First-principles data

Ba2IrPtSr6 (Fm-3m) was studied in r2SCAN, where its main component Vzz of the EFG tensor at Pt equals 0.00 ×10²¹ V/m².
PdRh2Y3 (P4/mmm) was studied in r2SCAN, where its main component Vzz of the EFG tensor at Rh equals 0.93 ×10²¹ V/m², its η of the EFG at Rh equals 0.00, its main component Vzz of the EFG tensor at Pd equals -0.78 ×10²¹ V/m², its η of the EFG at Pd equals 0.00, its magnitude of the Pd quadrupole coupling constant equals 12.4 MHz and its highest nuclear quadrupole resonance frequency of palladium equals 3.72 MHz.
AlHfNTi2 (Cmcm) was studied in r2SCAN, where its main component Vzz of the EFG tensor at N equals -0.62 ×10²¹ V/m², its η of the EFG at N equals 0.03, its magnitude of the N quadrupole coupling constant equals 0.308 MHz and its highest nuclear quadrupole resonance frequency of nitrogen equals 0.233 MHz.
Within r²SCAN+U, nickel(II) molybdate (P21/c) is found to have a main component Vzz of the EFG tensor at Ni of -1.56 ×10²¹ V/m², a η of the EFG at Ni of 0.41, a magnitude of the Ni quadrupole coupling constant of 6.09 MHz, a highest nuclear quadrupole resonance frequency of nickel of 3.13 MHz, a main component Vzz of the EFG tensor at Mo of 6.41 ×10²¹ V/m² and a η of the EFG at Mo of 0.45.
Within r²SCAN+rVV10, Cl9Cs3Zr2 (P63/mmc) is found to have a main component Vzz of the EFG tensor at Zr of -11.0 ×10²¹ V/m², a η of the EFG at Zr of 0.00, a magnitude of the Zr quadrupole coupling constant of 46.7 MHz and a highest nuclear quadrupole resonance frequency of zirconium of 14.0 MHz.
Within r2SCAN, AlCu6Mn (P-6m2) is found to have a main component Vzz of the EFG tensor at Mn of 0.60 ×10²¹ V/m², a η of the EFG at Mn of 0.74, a magnitude of the Mn quadrupole coupling constant of 4.81 MHz, a highest nuclear quadrupole resonance frequency of manganese of 1.33 MHz, a main component Vzz of the EFG tensor at Al of 0.16 ×10²¹ V/m² and a η of the EFG at Al of 0.80.
BaCaRu2Si2 (P4mm) was studied in r2SCAN, where its main component Vzz of the EFG tensor at Ba equals -6.65 ×10²¹ V/m², its η of the EFG at Ba equals 0.00, its magnitude of the Ba quadrupole coupling constant equals 37.9 MHz, its highest nuclear quadrupole resonance frequency of barium equals 19.0 MHz, its main component Vzz of the EFG tensor at Ca equals 0.09 ×10²¹ V/m² and its η of the EFG at Ca equals 0.00.
N (P42/mnm) was studied in r²SCAN+rVV10, where its main component Vzz of the EFG tensor at N equals -11.5 ×10²¹ V/m², its η of the EFG at N equals 0.00, its magnitude of the N quadrupole coupling constant equals 5.68 MHz and its highest nuclear quadrupole resonance frequency of nitrogen equals 4.26 MHz.
Within r2SCAN, Cr5CuRh6 (Immm) is found to have a main component Vzz of the EFG tensor at Cu of -0.86 ×10²¹ V/m², a η of the EFG at Cu of 0.93, a magnitude of the Cu quadrupole coupling constant of 4.55 MHz and a highest nuclear quadrupole resonance frequency of copper of 2.58 MHz.
KHgMnBr5 (C2/c) was studied in r²SCAN+U+rVV10, where its main component Vzz of the EFG tensor at K equals 1.35 ×10²¹ V/m², its η of the EFG at K equals 0.53, its magnitude of the K quadrupole coupling constant equals 1.97 MHz, its highest nuclear quadrupole resonance frequency of potassium equals 1.03 MHz, its main component Vzz of the EFG tensor at Mn equals -1.13 ×10²¹ V/m² and its η of the EFG at Mn equals 0.97.
Al2Ti3Zn (Cmmm) was studied in r2SCAN, where its main component Vzz of the EFG tensor at Zn equals -5.84 ×10²¹ V/m², its η of the EFG at Zn equals 0.09, its magnitude of the Zn quadrupole coupling constant equals 17.2 MHz, its highest nuclear quadrupole resonance frequency of zinc equals 5.16 MHz, its main component Vzz of the EFG tensor at Al equals -2.56 ×10²¹ V/m² and its η of the EFG at Al equals 0.04.
Br2ILi2Na (Cmc21) was studied in r²SCAN+rVV10, where its main component Vzz of the EFG tensor at Br equals -2.55 ×10²¹ V/m², its η of the EFG at Br equals 0.59, its magnitude of the Br quadrupole coupling constant equals 19.0 MHz and its highest nuclear quadrupole resonance frequency of bromine equals 10.1 MHz.